Simulation summary

cubic AlAu2Zr3 (#227), (110) surface, top layer a half-occupied layer of Au, then 2 Zr and, on the other side, top layer a half-occupied layer of Au, then Zr2Au2Al / r²SCAN / average surface energy 1.83 J m-2 / mean tensile surface stress averaged over in-plane directions 2.0 N/m
orthorhombic LaPtSi2 (#63), (010) surface, top layer La, then Si and, on the other side, top layer Pt, then 2 Si / r²SCAN / average surface energy 1.71 J m-2 / mean tensile surface stress averaged over in-plane directions 1.9 N/m
tetragonal Bi6CaLa (#123), (100) surface, top layer 4 Bi, then CaLaBi2 and, on the other side, top layer CaLaBi2, then 4 Bi / r2SCAN+rVV10 / average surface energy 0.62 J m-2 / mean tensile surface stress averaged over in-plane directions 1.3 N/m
orthorhombic Al2B2Mn3 (#65), (001) surface, top layer 3 Mn, then Al2B2 and, on the other side, top layer Al2B2, then 3 Mn / r²SCAN / average surface energy 2.22 J m-2 / mean tensile surface stress averaged over in-plane directions 1.2 N/m
trigonal ordered Cd0.5Zn0.5Te (#156), (10-12) surface, top layer a half-occupied layer of Zn, then Te / r2SCAN+rVV10 / average surface energy 0.50 J m-2 / mean tensile surface stress averaged over in-plane directions 0.0 N/m
monoclinic As3Cd2SbSn2 (#5), (001) surface, top layer a half-occupied layer of Sb, then Cd / r2SCAN+rVV10 / average surface energy 0.65 J m-2 / mean tensile surface stress averaged over in-plane directions 1.5 N/m
Heusler Cu2TiIn (Fm-3m), (111) surface, ending in Cu over Ti and, on the other side, ending in In over Cu / r²SCAN / average surface energy 1.75 J m-2 / mean tensile surface stress averaged over in-plane directions 1.7 N/m
ZrSe5 (Cmcm), (041) surface, ending in Se over half a plane of Se, Se, Zr, Se, Se, half a plane of Se, Se, Se, 2 Se and Se and, on the other side, ending in Se over half a plane of Se, Zr, Se, half a plane of Se, Se, Se, 2 Se and Se / r2SCAN+rVV10 / average surface energy 0.25 J m-2 / mean tensile surface stress averaged over in-plane directions 0.1 N/m
cubic IrLi2Mg (#215), (111) surface, top layer 3 Li, then LiMg3 and, on the other side, top layer Li, then Li3Mg / r²SCAN / average surface energy 1.05 J m-2 / mean tensile surface stress averaged over in-plane directions 1.2 N/m
NaCaAlF6 (P321), (10-10) surface, ending in F over F, F and Na and, on the other side, ending in F over F, F and NaCaAl / r²SCAN / average surface energy 0.76 J m-2 / E − E_VBM of occupied surface states 1.42 eV / mean tensile surface stress averaged over in-plane directions 0.2 N/m
hexagonal B2Co3Hf (#191), (10-11) surface, top layer Co, then B and, on the other side, top layer B, then HfCo2 / r²SCAN / average surface energy 3.10 J m-2 / mean tensile surface stress averaged over in-plane directions 1.4 N/m
ZrAl3-type Pd3In (I4/mmm), (001) surface, ending in 2 Pd over PdIn and, on the other side, ending in PdIn over 2 Pd / r²SCAN / average surface energy 1.64 J m-2 / mean tensile surface stress averaged over in-plane directions 2.2 N/m
Mn2VAl (Fm-3m), (100) surface, ending in VAl over 2 Mn and, on the other side, ending in 2 Mn over VAl / r²SCAN / average surface energy 1.93 J m-2 / mean tensile surface stress averaged over in-plane directions 1.8 N/m
Ca2MgNi2 (Immm), (101) surface, ending in Mg over Ca and, on the other side, ending in Ca over 2 Ni / r²SCAN / average surface energy 1.04 J m-2 / mean tensile surface stress averaged over in-plane directions 1.3 N/m
tetragonal Cu2EuKTe4 (#99), (001) surface, top layer 2 Te, then Eu and, on the other side, top layer K, then Te / r2SCAN+rVV10 / average surface energy 0.47 J m-2 / mean tensile surface stress averaged over in-plane directions 0.1 N/m
orthorhombic Cu4Ge4Y3 (#71), (001) surface, top layer a half-occupied layer of Y, then 2 Cu and, on the other side, top layer a half-occupied layer of Y, then YGe2 / r²SCAN / average surface energy 1.50 J m-2 / mean tensile surface stress averaged over in-plane directions 0.8 N/m
monoclinic B6Ba3F2O11 (#4), (10-1) surface, top layer O, then Ba, O and B and, on the other side, top layer 3 O, then O / r²SCAN / average surface energy 0.64 J m-2 / E − E_VBM of occupied surface states 0.65 eV / mean tensile surface stress averaged over in-plane directions 0.3 N/m
Sr4Ca5 (I4/mmm), (100) surface, ending in Sr2Ca over 2 Ca and, on the other side, ending in 2 Ca over Sr / r²SCAN / average surface energy 0.49 J m-2 / mean tensile surface stress averaged over in-plane directions 0.2 N/m
rhombohedral C3Hf4N (#166), (10-11) surface, top layer a half-occupied layer of Hf, then N and, on the other side, top layer a half-occupied layer of Hf, then C, Hf, C, Hf and C / r²SCAN / average surface energy 3.99 J m-2 / mean tensile surface stress averaged over in-plane directions -1.4 N/m